Computed values

anatase-type zirconia in #141 by SevenNet-l3i5 (machine-learned potential) -> cell volume V 178.4 Å³, number of atoms in the cell 12, volume per atom 14.87 Å³
YInSe in #129 by r2SCAN+rVV10 -> volume of the unit cell 151.4 Å³, number of atoms in the cell 6, volume per atom 25.24 Å³
ordered CaS0.5Se0.5 in #122 by PET-OMat-S (machine-learned potential) -> conventional cell volume 536.4 Å³, number of atoms in the cell 16
PrPd2In in #225 by SevenNet-l3i5 (machine-learned potential) -> unit-cell volume 340.1 Å³, number of atoms in the cell 16, volume per atom 21.25 Å³
Pb7Si3C4 in #160 by r2SCAN -> conventional cell volume (hexagonal axes) 944.5 Å³, number of formula units Z 3
Fr2TlCuF6 in #225 by r2SCAN -> cell volume 762.0 Å³, number of formula units Z 4, volume per atom 19.05 Å³
Fe2CoGa in P4/mmm by PBE -> unit cell volume (Z = 1) 48.11 Å³
TiRh5 in #65 by HSE06 -> unit cell volume (Z = 2) 164.4 Å³
LiAgGeO3 in #19 by SevenNet-0 (machine-learned potential) -> volume of the conventional unit cell 312.5 Å³, number of formula units Z 4, volume per atom 13.02 Å³
WAlGe in #107 by PBEsol+SOC -> volume of the conventional unit cell (6 atoms) 89.37 Å³
NbPdAl in P63/mmc by rSCAN -> unit cell volume 94.31 Å³, number of atoms in the cell 6
CrW3C2N2 in P3m1 by HSE06 -> cell volume 76.71 Å³, number of formula units Z 1